LaTiVO6 (P-1)
functional: r2SCAN
unit cell volume: 253.4 Å³
number of atoms in the cell: 18

Mg3Zn3S5Se (P1)
functional: PET-OMAD-S (machine-learned potential)
unit cell volume: 256.4 Å³
number of formula units Z: 1

LiCl (P63mc)
functional: r2SCAN+rVV10
unit cell volume (4 atoms): 80.44 Å³

LiZnSn (F-43m)
functional: PET-OMAD-S (machine-learned potential)
unit cell volume (12 atoms): 222.7 Å³
volume per atom: 18.56 Å³

HfZrCrMo3 (R3m)
functional: r2SCAN
unit cell volume (hexagonal axes): 311.0 Å³
number of formula units Z: 3

RuPt4Pd (P4/mmm)
functional: r2SCAN
unit cell volume (Z = 1): 89.36 Å³
volume per atom: 14.89 Å³

MgCd4S5 (R3m)
functional: HSE06
unit cell volume (hexagonal axes): 747.7 Å³
number of formula units Z: 3

Pt7Te (Fm-3m)
functional: r2SCAN+rVV10
unit cell volume (Z = 4): 508.8 Å³